r2SCAN meta-GGA predicts that intermetallic Ta₂Fe₄InGa (space group P4/mmm) has a unit-cell volume of 113.5 Å³ and a number of formula units Z of 1.
rev-vdW-DF2 gives ZrTiGe₂ (zirconium titanium germanide) (space group R3̄m) a unit-cell volume (hexagonal axes) of 228.5 Å³ and a number of formula units Z of 3.
DFT (PBE) predicts that Ni₂Ge (nickel germanide) (space group P6₃/mmc) has a unit-cell volume (6 atoms) of 71.75 Å³ and a volume per atom of 11.96 Å³.
r2SCAN meta-GGA predicts that Ag₄TeSe₂ (space group C2/m) has a unit-cell volume of 345.5 Å³ and a number of atoms in the cell of 14.
r2SCAN meta-GGA predicts that Co₃AlO₆ (cobalt aluminum oxide) (space group R3̄) has a unit-cell volume (hexagonal axes, 60 atoms) of 508.2 Å³.
BLYP predicts that intermetallic YCuAl₅ (space group P4/mmm) has a unit-cell volume of 132.6 Å³ and a number of formula units Z of 1.
SevenNet-l3i5 (machine-learned potential) predicts that Al₈P₅As₃ (space group Pm) has a unit-cell volume of 347.5 Å³ and a number of formula units Z of 1.
SevenNet-0+D3(BJ) (machine-learned potential) gives WMoSe₂Te₂ (space group P6̄m2) a unit-cell volume of 132.9 Å³ and a number of formula units Z of 1.
DFT (PBE) predicts that K₃Cl₂Br (space group P3̄m1) has a unit-cell volume (Z = 1) of 179.5 Å³.
DFT (PBE) predicts that SnC (tin carbide) (space group R3m) has a unit-cell volume (hexagonal axes) of 492.7 Å³ and a number of atoms in the cell of 30.
PBE+D3 predicts that GeSe₂ (space group P4₂/nmc) has a unit-cell volume of 158.0 Å³ and a number of formula units Z of 2.
r2SCAN meta-GGA predicts that Mg₂ZnP₂ (magnesium zinc phosphide) (space group P3̄m1) has a unit-cell volume of 183.4 Å³, a number of formula units Z of 2 and a volume per atom of 18.34 Å³.
r2SCAN meta-GGA gives Ta₅GaGe₂ (tantalum gallium germanide) (space group I4/mcm) a unit-cell volume of 530.6 Å³ and a number of formula units Z of 4.
PET-OMat-S (machine-learned potential) predicts that rocksalt ZnTe has a unit-cell volume of 193.5 Å³, a number of atoms in the cell of 8 and a volume per atom of 24.19 Å³.
DFT (PBEsol) gives CuGePSe (space group R3m) a unit-cell volume (hexagonal axes) of 241.2 Å³ and a number of atoms in the cell of 12.
r²SCAN+rVV10 gives PaO(BO₃) (space group Amm2) a unit-cell volume (60 atoms) of 905.4 Å³.
r2SCAN meta-GGA predicts that AgTaWO₆ (silver tantalum tungsten oxide) (space group R3) has a unit-cell volume (hexagonal axes) of 348.0 Å³ and a number of formula units Z of 3.
DFT (PBEsol) gives intermetallic CdIrZn₂ (space group I4̄m2) a unit-cell volume of 118.9 Å³ and a number of formula units Z of 2.
EAM (force field) gives intermetallic Ta₇Mo (space group I4/mmm) a unit-cell volume (16 atoms) of 282.3 Å³.
PET-OMat-S (machine-learned potential) predicts that intermetallic Rh₈Cu (space group I4/mmm) has a unit-cell volume (18 atoms) of 249.8 Å³.
SevenNet-l3i5 (machine-learned potential) gives VCr3Ru4 (space group Im-3m) a unit-cell volume (Z = 2) of 214.0 Å³ and a volume per atom of 13.37 Å³.
r²SCAN+rVV10 predicts that HfZr₄S₁₀ (hafnium zirconium sulfide) (space group C2/m) has a unit-cell volume of 683.4 Å³ and a number of formula units Z of 2.
PET-OMat-S (machine-learned potential) gives CeNi₂SiGe (space group I4mm) a unit-cell volume (Z = 2) of 160.7 Å³.
r2SCAN meta-GGA gives Na₂HgSI (space group P4/mmm) a unit-cell volume of 152.2 Å³ and a number of formula units Z of 1.
r2SCAN meta-GGA gives Ba₃Sr₄(BO₃)₃F₅ (space group P6₃mc) a unit-cell volume (Z = 2) of 703.2 Å³.
DFT (PBEsol) predicts that Al₃NP₂ (space group P3m1) has a unit-cell volume of 101.0 Å³, a number of atoms in the cell of 6 and a volume per atom of 16.84 Å³.
BLYP predicts that cristobalite-type AlPO₄ (space group I4̄) has a unit-cell volume of 199.9 Å³, a number of formula units Z of 2 and a volume per atom of 16.66 Å³.
r²SCAN+D3(BJ) predicts that AgC₄N₃ (space group Ima2) has a unit-cell volume of 479.5 Å³, a number of atoms in the cell of 32 and a volume per atom of 14.98 Å³.
r²SCAN+rVV10 predicts that Sb₃AsTe₆ (space group P2₁/m) has a unit-cell volume (20 atoms) of 672.2 Å³.
HSE12s predicts that intermetallic Ca₂Ta₃NbRu₆ (space group I4mm) has a unit-cell volume of 408.8 Å³ and a number of atoms in the cell of 24.
r²SCAN+rVV10 gives CoN2F2 (space group P-3m1) a unit-cell volume of 67.90 Å³ and a number of formula units Z of 1.
r2SCAN meta-GGA gives CsTa₁₄Si₁₄N₃₅ (space group P6̄) a unit-cell volume of 833.3 Å³ and a number of formula units Z of 1.